DD-r²SCANH with spin-orbit coupling predicts that CdZn2S3 (Cmc21, orthorhombic) has an energy by which the lowest direct gap exceeds the band gap with the DD-r2SCANH functional of 0.00 eV.
DD-r²SCANH with spin-orbit coupling gives Zn2TeSe (P-4m2) an energy by which the lowest direct gap exceeds the band gap with the DD-r2SCANH functional of 0.00 eV.
DD-r²SCANH with spin-orbit coupling gives CdAs2 (I4122, tetragonal) an energy by which the lowest direct gap exceeds the band gap with the DD-r2SCANH functional of 0.53 eV.
DD-r²SCANH with spin-orbit coupling gives Sr2PbO4 (Pbam, orthorhombic) an energy by which the lowest direct gap exceeds the band gap with the DD-r2SCANH functional of 0.21 eV.
DD-r²SCANH with spin-orbit coupling gives ZnAl2SnN4 (Pc, monoclinic) an energy by which the lowest direct gap exceeds the band gap with the DD-r2SCANH functional of 0.00 eV.
DD-r²SCANH with spin-orbit coupling predicts that SrZn4O5 (P3m1) has an energy by which the lowest direct gap exceeds the band gap with the DD-r2SCANH functional of 0.00 eV.
DD-r²SCANH with spin-orbit coupling predicts that As2TeSe2 (C2/m, monoclinic) has an energy by which the lowest direct gap exceeds the band gap with the DD-r2SCANH functional of 0.14 eV.